Computed values

MgInMoO4 (space group Imma), Mg 2p3/2 core level by HSE -> binding energy relative to the valence band maximum 49.49 eV
AlZnSbTe (space group No. 160) by r²SCAN -> phonon thermal conductivity κ_ph in the direction where it is highest, from the Boltzmann equation with r2SCAN at 300 K 16.05 W/m·K
Al2GaInSb4 (space group No. 25) by r²SCAN -> formation energy per atom -0.24 eV per atom
cubic yttria, complex of a calcium-on-yttrium substitution and a missing yttrium atom (Ca_Y–v_Y) by HSE (remark: Ca_Y–v_Y(+2) can rearrange into a lower defect; the host may rearrange around Ca_Y–v_Y(+2); the host may rearrange around v_Y(+2); a lower state of v_Y(+2) may be missing) -> binding energy (energy released on pairing) for Ca_Y^0 + v_Y^2+ → (Ca_Y–v_Y)^2+ 0.46 eV
Fr2AuAs (space group Cmcm) by r2SCAN+rVV10 -> number of electrons in occupied 5d states per Au atom 9.7, mean energy of the filled gold 5d states measured from the valence band edge -3.99 eV, number of electrons in occupied 4s states per As atom 1.8, mean energy of the filled arsenic 4s states measured from the valence band edge -10.19 eV, number of electrons in occupied 4p states per As atom 4.4, mean energy of the filled arsenic 4p states measured from the valence band edge -1.78 eV
MoSe2(0001) [P6_3/mmc]/Pd3P2S8(0001) [P-3m1] interface by r2SCAN+rVV10 with HSE06 band edges -> VBM of MoSe2 relative to Pd3P2S8 1.52 eV, CBM of MoSe2 relative to Pd3P2S8 0.394 eV
CaSnO3(01-12) [R-3]/LaOF(001) [P4/nmm] stack by r2SCAN+rVV10 -> interfacial work of separation 1.79 J/m², shortest distance across the interface 2.07 angstrom, dipole-induced potential shift at the interface -1.67 eV
Ag3SeO3F3 (space group No. 146), holes in the valence band by r2SCAN+SOC (remark: The undoped crystal's own electrons and holes change the coefficient by 10 μV/K or more up to 10²¹ per cm³ at 300 K, up to 10²¹ at 600 K and up to 10²¹ at 900 K, and the second set's often at heavier doping and lower temperature too. Those values, of which some even have their sign reversed, hang on the overlap, and on giving electrons and holes the same relaxation time. r2SCAN can close a real gap. HSE06 gives these bands a gap of 0.95 eV; The holes are so heavy that they may hop rather than move in bands, which the calculation assumes) -> S (600 K, doping 1e+18 cm⁻³) -57 μV K⁻¹, S (600 K, doping 1e+19 cm⁻³) -57 μV K⁻¹, S (600 K, doping 1e+20 cm⁻³) -50 μV K⁻¹, S (600 K, doping 1e+21 cm⁻³) 24 μV K⁻¹
K2Mn3Br8 (space group C2/m) by r2SCAN+U+rVV10 -> formation energy per atom -1.47 eV per atom
SiC(110) [F-43m]/SrMg2Bi2(0001) [P-3m1] stack by r2SCAN+rVV10 -> interfacial work of separation 1.58 J/m², shortest distance across the interface 2.14 angstrom, dipole-induced potential shift at the interface 1.45 eV
Sn6V6Sc (space group No. 191) by r²SCAN -> wavelength of the reflectance dip 400 nm, reflectivity at the bottom of the spectral dip 40 %
ZrAg3Te4 (space group No. 215) by r2SCAN+rVV10 -> imaginary dielectric function ε_2 (interband only) at 3 eV 9.0, imaginary dielectric function ε_2 (interband only) at 5 eV 3.5
AlFeCoSe4 (space group No. 91) by r2SCAN shifted to the HSE06 gap -> ordinary refractive index at 589 nm 3.47, c-axis refractive index at 589 nm 3.63
Ti2Zr2GeSi (space group No. 99), neutral silicon-on-germanium antisite defect (Si_Ge), 24-atom cell, μ_i = μ_i(pure element) by PET-OMAD-S (machine-learned potential) -> E_f -0.07 eV
Lu3Ni6Si2 (space group Im-3m) by r²SCAN -> free-carrier plasma energy without interband screening 1.66 eV, lowest plasmon frequency 16.25 eV, quasi-static Q_LSPR (−ε_1/ε_2) at 633 nm 0.43, absorptance averaged over the solar spectrum in the opaque limit 39 %, T_lum (film thickness 10 nm) 20 %, average interband ε₂ between 800 and 2500 nm 45
Ce6SbS12 (space group No. 148) by r2SCAN+rVV10 -> number of electrons in occupied 5d states per Ce atom 1.9, number of electrons in occupied 4f states per Ce atom 1.0, Ce 4f-band center vs. E_F (occupied states) -0.69 eV, number of electrons in occupied 5s states per Sb atom 1.6, Sb 5s-band center vs. E_F (occupied states) -9.52 eV, number of electrons in occupied 5p states per Sb atom 2.3
NpMgTlCl6 (space group No. 163) by r2SCAN+U -> V_zz at the Cl nucleus -4.36 ×10²¹ V/m², electric field gradient asymmetry η at the chlorine nucleus 0.38, absolute value of the nuclear quadrupole coupling constant of chlorine 8.61 MHz, position of the highest-frequency peak in the chlorine NQR spectrum 4.41 MHz
TlKTe2 (space group No. 140), indium-on-thallium substitution (In_Tl), substituted fraction x = 1/8 by HSE -> calculated maximum bandgap in the neighbourhood of the Fermi energy 0.928 eV, calculated HOMO-LUMO energy gap ΔE_HL 0.928 eV
BaCu2O2 (space group I41/amd) by r²SCAN -> mean Bader basin volume V_Bader of Ba 23.7 Å³, mean Bader basin volume V_Bader of Cu 15.9 Å³, mean Bader basin volume V_Bader of O 13.4 Å³
antimony(III) telluride (space group No. 12) by r2SCAN+rVV10 (remark: without LO-TO splitting) -> highest optical phonon frequency at Γ 172 cm⁻¹; vs measured: Sb2Te3 (rhombohedral): highest zone-centre phonon = 165 cm⁻¹ (A1g mode)
AgNi3Co2 (space group No. 123), biaxially strained by +0.75% in the (001) plane by SevenNet-0 (machine-learned potential) -> lowest zone-centre optic mode frequency (negative when imaginary) 68.62 cm⁻¹
ZrScN (space group No. 187) by r²SCAN -> wavelength of the reflectance dip 460 nm, reflectivity at the bottom of the spectral dip 44 %
In6TeO12 (space group No. 148) by r²SCAN -> convex hull distance ΔE_hull 4 meV/atom, atomization energy per atom 4.39 eV per atom, calculated density 7.16 g/cm³, DFT+SOC formation energy -1.713 eV per atom
YZr3Al8 (space group R3m) by r²SCAN -> average Y Bader charge 1.36 e, average Zr Bader charge 0.95 e, average Al Bader charge -0.53 e
Tl3LiO2 (space group No. 12) by r2SCAN+rVV10 -> effective electron mass in the b direction 0.19 mₑ, m_e* at 3° from c 0.60 mₑ, m_e* (3° from a*) 1.5 mₑ
2H-WS2 (space group P63/mmc), Ge on S's site by r2SCAN+rVV10 with HSE06 band edges -> (0/−) defect level above the top of the valence band 0.04 eV, (0/−) defect level below the bottom of the conduction band 1.54 eV, (−/2−) defect level above the top of the valence band 1.03 eV, (−/2−) defect level below the bottom of the conduction band 0.55 eV
LiH3O2 (space group No. 12) by LDA -> calculated maximum bandgap in the neighbourhood of the Fermi energy 4.811 eV, calculated HOMO-LUMO energy gap ΔE_HL 4.811 eV
vanadium(V) oxide (space group No. 12), nickel-on-vanadium substitution (Ni_V) by r2SCAN+rVV10 with HSE06 band edges (remark: further charges may be stable) -> (3+/2+) defect level above the top of the valence band 0.49 eV, (3+/2+) defect level below the bottom of the conduction band 2.64 eV, (2+/−) defect level above the top of the valence band 1.97 eV, (2+/−) defect level below the bottom of the conduction band 1.17 eV, (−/2−) defect level above the top of the valence band 2.74 eV, (−/2−) defect level below the bottom of the conduction band 0.40 eV
alpha-zinc orthovanadate, electron transport by HSE06+SOC -> S (300 K, doping 1e+18 cm⁻³) -734 μV K⁻¹, S (300 K, doping 1e+19 cm⁻³) -535 μV K⁻¹, S (300 K, doping 1e+20 cm⁻³) -337 μV K⁻¹, S (300 K, doping 1e+21 cm⁻³) -139 μV K⁻¹
Al7GaZn4 (space group No. 156) by anisotropic Eliashberg theory in r2SCAN -> Tc within anisotropic Migdal-Eliashberg theory at the r2SCAN level 1.5 K
Sr(0001) [P6_3/mmc] on top of BaWO4(101) [I4_1/a] by r2SCAN+rVV10 with HSE06 band edges (remark: this method failed a lab check: a barrier's change between two metals on one substrate) -> barrier height Φ_Bn 0.794 eV, barrier height Φ_Bp 5.42 eV
Sr3SeO6 (space group R-3) by r²SCAN -> average volume per atom 13.8 A^3/atom